Computed values

formula	symmetry	functional	shear modulus [GPa]	elastic modulus (E) [GPa]
tetragonal ThNiIrGa2	#129	r²SCAN	52.5	141